{"formula": "Ba3Mn2PtO9", "sg": "R-3m, #166", "xc": "r²SCAN+U", "O 2p orbital occupancy per atom": 5.1, "VBM-referenced center of mass of the occupied O 2p partial DOS [eV]": -2.67}
{"formula": "monoclinic LaTaO4", "sg": "P21/c", "case": "(100) surface, ending in O over LaO, from the bulk band edges", "xc": "r2SCAN", "surface electron affinity χ [eV]": 2.26}